Simulation summary

We ran DFT (r2SCAN) on NbAsO4 in Pna21 and found that its pressure coefficient of the mean refractive index is 16.85 10⁻³ per GPa, its largest stress-optical coefficient is 55.88 per TPa, its max. AOFM for longitudinal acoustic waves is 35.85 10⁻¹⁵ s³/kg and its maximum n⁷p²/(ρv) for Brillouin scattering is 1723.4 10⁻⁹ m² s/kg.